Computed values

| Formula | Functional | Result |
|---|---|---|
| NbAu2(10-11) on top of TaS2(0001) | r2SCAN+rVV10 | work of separation 1.40 J/m²; shortest distance across 2.36 Å; contact potential -1.36 eV |
| cubic GeTe(111) on top of InSe(0001) [P-6m2] | r2SCAN+rVV10 | work of separation 0.34 J/m²; shortest distance across 3.32 Å; interface dipole -0.07 eV |
| P63mc AlN(10-10) on Immm K2PtS2(011) | r2SCAN+rVV10 | work of separation 0.680 J/m²; shortest distance across 2.52 Å; interface dipole 2.08 eV |
| tetragonal HfO2(101) on top of LaOS(110) | r2SCAN+rVV10 | work of separation 0.849 J/m²; shortest distance across 2.44 Å; interface dipole 0.611 eV |